{"formula": "Ti2TaFe3", "sg": "No. 123", "xc": "r²SCAN", "ρλ along the worst axis [×10⁻¹⁶ Ω m²]": 51.8}
{"formula": "Ti4Mn3Cu", "sg": "No. 47", "xc": "r²SCAN", "ρλ along the worst axis [×10⁻¹⁶ Ω m²]": 14.2, "spin polarization of the current [%]": 27}
{"formula": "Ti2Cu3", "sg": "No. 129", "xc": "r²SCAN", "ρλ along the worst axis [×10⁻¹⁶ Ω m²]": 73.4}
{"formula": "Y5Ni2Bi", "sg": "I4/mcm", "xc": "r²SCAN", "ρλ along the worst axis [×10⁻¹⁶ Ω m²]": 31.6}
{"formula": "Ta2Nb3Mo", "sg": "No. 65", "xc": "r²SCAN", "ρλ along the worst axis [×10⁻¹⁶ Ω m²]": 6.99}
{"formula": "Li7Ge2", "sg": "No. 65", "xc": "r²SCAN", "ρλ along the worst axis [×10⁻¹⁶ Ω m²]": 158}
{"formula": "Mg2NbIn4", "sg": "No. 139", "xc": "r²SCAN", "ρλ along the worst axis [×10⁻¹⁶ Ω m²]": 17.8}
{"formula": "Ba2In17", "sg": "No. 166", "xc": "r²SCAN", "ρλ along the worst axis [×10⁻¹⁶ Ω m²]": 19.9}
{"formula": "Mg2HfZn9", "sg": "No. 166", "xc": "r²SCAN", "ρλ along the worst axis [×10⁻¹⁶ Ω m²]": 23.5}
{"formula": "Hf3PdC", "sg": "Cmcm", "xc": "r²SCAN", "ρλ along the worst axis [×10⁻¹⁶ Ω m²]": 45.1}
{"formula": "CaPd2Sn", "sg": "No. 59", "xc": "r²SCAN", "ρλ along the worst axis [×10⁻¹⁶ Ω m²]": 28.1}
{"formula": "Y4RhSeS2", "sg": "No. 10", "xc": "r²SCAN", "ρλ along the worst axis [×10⁻¹⁶ Ω m²]": 28.5}
{"formula": "BaCu3In3", "sg": "No. 59", "xc": "r²SCAN", "ρλ along the worst axis [×10⁻¹⁶ Ω m²]": 36.9}
{"formula": "V4FePt5", "sg": "No. 123", "xc": "r²SCAN", "ρλ along the worst axis [×10⁻¹⁶ Ω m²]": 34.6}
{"formula": "AgAu6Ge", "sg": "No. 123", "xc": "r²SCAN", "ρλ along the worst axis [×10⁻¹⁶ Ω m²]": 13.4}
{"formula": "BaNi12P6", "sg": "No. 166", "xc": "r²SCAN", "ρλ along the worst axis [×10⁻¹⁶ Ω m²]": 23.1}
{"formula": "VWB2", "sg": "No. 38", "xc": "r²SCAN", "ρλ along the worst axis [×10⁻¹⁶ Ω m²]": 11.5}
{"formula": "TbPtSn", "sg": "No. 189", "xc": "r²SCAN", "ρλ along the worst axis [×10⁻¹⁶ Ω m²]": 49.6}
{"formula": "Y2RhGa2", "sg": "No. 12", "xc": "r²SCAN", "ρλ along the worst axis [×10⁻¹⁶ Ω m²]": 62.0}
{"formula": "Pd8PtCu2", "sg": "No. 12", "xc": "r²SCAN", "ρλ along the worst axis [×10⁻¹⁶ Ω m²]": 11.7, "spin polarization of the current [%]": 15}
{"formula": "Sr2Zn3In5", "sg": "No. 115", "xc": "r²SCAN", "ρλ along the worst axis [×10⁻¹⁶ Ω m²]": 25.9}
{"formula": "Zr4Fe2Al5", "sg": "P2/m", "xc": "r²SCAN", "ρλ along the worst axis [×10⁻¹⁶ Ω m²]": 27.8, "spin polarization of the current [%]": 12}
{"formula": "Zr5AuSb3", "sg": "No. 193", "xc": "r²SCAN", "ρλ along the worst axis [×10⁻¹⁶ Ω m²]": 41.0}
{"formula": "Li4Ga", "sg": "R-3m", "xc": "r²SCAN", "ρλ along the worst axis [×10⁻¹⁶ Ω m²]": 27.5}